Calculated properties

LuCu6Se8 in Fm-3m
functional: PBEsol+DMFT
electronic heat capacity coefficient γ: 8.62 mJ/(mol K²)

LaCoGeN in P4/nmm
functional: PBEsol+DMFT
electronic heat capacity coefficient γ: 4.932 mJ/(mol K²)

Ta2V2N3 in Fmmm
functional: PBEsol+DMFT
electronic heat capacity coefficient γ: 13.951 mJ/(mol K²)

VPd in Pmma, +0.75% uniaxial strain along [100]
functional: PBEsol+DMFT
electronic heat capacity coefficient γ: 9.428 mJ/(mol K²)

lead titanium niobium oxide (Pb$_{2}$TiNbO$_{6}$) in P4/mmm, (001) in-plane biaxial strain of +1%
functional: PBEsol+DMFT
electronic heat capacity coefficient γ: 8.39 mJ/(mol K²)

titanium zinc silicide (Ti$_{6}$ZnSi) in Pm$\bar{3}$
functional: PBEsol+DMFT
electronic heat capacity coefficient γ: 30.352 mJ/(mol K²)

CoRu$_{3}$Ni$_{4}$ intermetallic in P4/mmm
functional: PBEsol+DMFT
electronic heat capacity coefficient γ: 61.640 mJ/(mol K²)

TaMo3S7Te in P3m1
functional: PBEsol+DMFT
electronic heat capacity coefficient γ: 5.82 mJ/(mol K²)

Ti$_{2}$Co$_{3}$Cu intermetallic in R$\bar{3}$m
functional: PBEsol+DMFT
electronic heat capacity coefficient γ: 42.582 mJ/(mol K²)

Nb$_{2}$W$_{2}$CN$_{3}$ in P3m1
functional: PBEsol+DMFT
electronic heat capacity coefficient γ: 5.272 mJ/(mol K²)

RuRh$_{2}$Pt intermetallic in I$\bar{4}$m2
functional: PBEsol+DMFT
electronic heat capacity coefficient γ: 13.204 mJ/(mol K²)

ScCo$_{2}$Sn intermetallic in P4/mmm, P4/mmm ordering, 67% unlike pairs
functional: PBEsol+DMFT
electronic heat capacity coefficient γ: 20.712 mJ/(mol K²)